Computed values

[r²SCAN] Bi4Sr3BaO12 (#1): distance to the next valence band = 0.02 eV
[r²SCAN+U] Ga2MnF6 (#15): vibrational free energy (50 K) = 47 meV/atom, vibrational free energy (100 K) = 44 meV/atom, vibrational free energy (200 K) = 28 meV/atom, vibrational free energy (298 K) = 3 meV/atom, vibrational free energy (600 K) = -112 meV/atom, vibrational free energy (1000 K) = -323 meV/atom
[r²SCAN+U] Fe2O5P (#15): mean phonon frequency (Fe) = 213 cm-1, mean phonon frequency (P) = 651 cm-1, mean phonon frequency (O) = 486 cm-1
[r²SCAN+rVV10 with HSE06 band edges] R-3c AlF3(01-12) on P63mc CdS(11-20): valence offset (film less substrate) = -4.91 eV, conduction offset (film less substrate) = 3.64 eV
[r²SCAN] GeSi2 (101) (#141), 15.2 Å thick hydrogen-passivated film: calculated band gap = 1.08 eV
[r²SCAN] RuPt8 (P-31m): energy of formation = 0.00 eV/atom
[r²SCAN] CaF2 (calcium difluoride) (#225), sodium–hydrogen defect pair (Na_Ca–H_i): transition level above valence band (0/-2) = 5.59 eV
[HSE12] Al4PtRh3 (#47), P = 6 GPa: lowest optical phonon at the zone centre (negative if imaginary) = 104.8 cm⁻¹
[r²SCAN] Al5CoGd (#123): colour CIELAB (L*) = 75, colour CIELAB (a*) = 0.00, colour CIELAB (b*) = -5, colour CIELAB (C*) = 5
[r²SCAN+rVV10] Ga3In2As3S3 (100) (#25): surface energy = 0.70 J/m2
[HSE06] m-hafnium dioxide, tungsten–vacancy defect pair (W_Hf–V_Hf) (remark: W_Hf–v_Hf(-4) may not be converged; W_Hf–v_Hf can rearrange into a lower defect): net spin moment (charge -4) = 2 μB
[r²SCAN] LaRh2GeP (P4/nmm): colour CIELAB (L*) = 71, colour CIELAB (a*) = 5, colour CIELAB (b*) = 0.00, colour CIELAB (C*) = 5
[r²SCAN] Rh2NiFe (#123): reflectance (450 nm) = 68 %, reflectance (550 nm) = 70 %, reflectance (633 nm) = 69 %, reflectance (650 nm) = 69 %
[PBEsol] ordered Hf1.5Ti0.5Rh (#99), biaxially strained by -0.75% in the (001) plane: density of states within about 0.2 eV of the Fermi level = 0.675 states/eV per atom, energy relative to the unstrained cell = 1.365 meV/atom, mean in-plane stress, positive in tension = -1.614 GPa
[HSE06] NiBa2SbN (#123): calculated band gap with spin-orbit coupling = 0.00 eV
[r²SCAN] Au5Sn2 (C2/m): volume = 21.1 Å³/atom
[r²SCAN] MnMgO2 (#11), neutral oxygen self-interstitial (O_i), supercell size: 32 atoms: largest shift of a host atom = 0.764 Å
[r²SCAN] Sc5Pd6In (Immm): width of hyperbolic range = 0.00 eV, mean interband ε2 from 800 to 2500 nm = 33
[HSE06 with r²SCAN's spin-orbit shift] WTeS/PtSeTe heterobilayer: calculated lower sheet's gap = 1.13 eV, calculated upper sheet's gap = 1.65 eV
[r²SCAN] GaLi5S4 (11-21) (#152): surface energy = 0.43 J/m2
[vdW-DF-cx] TiMoCu2 (Imm2): density of states within about 0.2 eV of the Fermi level = 1.182 states/eV per atom, mean Fermi velocity = 1.840 10⁵ m/s
[r²SCAN] MgCdO2 (Cm): strongest infrared line = 366 cm-1, strongest infrared line's intensity = 362 km/mol, total infrared intensity = 2040 km/mol, highest polar longitudinal frequency = 630 cm-1
[MACE-MPA-0 (machine-learned potential)] Sr2K2NiO2S2 (I4/mmm): lowest optical phonon at the zone centre (negative if imaginary) = -160.2 cm⁻¹
[r²SCAN] Y2Pt4Al3Sn (P-4m2): nearest neighbours (Pt–Al) = 2.41 Å, nearest neighbours (Pt–Sn) = 2.64 Å, nearest neighbours (Y–Pt) = 3.17 Å
[r²SCAN] PdRb2Se2 (#71), cesium-for-rubidium substitution (Cs_Rb), 1 in every 16 substituted: substitution energy = 0.02 eV
[r²SCAN] Au2RhY (#123): absorption of a small sphere in water (400 to 700 nm) = 11 μm²/μm³, absorption of a small sphere in water (700 to 1350 nm) = 2.5 μm²/μm³
[r²SCAN+rVV10] Sr3AlSb3 (Cmce), (001) surface, ending in Sr over 2 Sr, from the bulk band edges: surface ionization energy = 3.64 eV
[r²SCAN] DyPdBi (F-43m), at 600 K: frequency below which heat is carried (50%) = 51 cm-1, frequency below which heat is carried (90%) = 106 cm-1
[r²SCAN+rVV10] BiZnCa2Sb (#36): bulk over shear modulus = 1.56, longitudinal sound speed = 3.67 km/s, transverse sound speed = 2.16 km/s, mean sound speed = 2.39 km/s, Debye temperature = 234 K, minimum lattice thermal conductivity = 0.48 W/(m K)
[r²SCAN] Ba8Ag2As2Se3S (P-4m2), (001) surface: surface energy = 0.35 J/m2
[r²SCAN+U] CrZnP2O7 (#2): bulk modulus = 122 GPa
[r²SCAN+rVV10] I4/mmm Hf3Te2(001)/Fm-3m Ir(100) interface, coincidence cell 3: work of separation = 1.61 J/m², shortest distance across = 2.51 Å, contact potential = -1.63 eV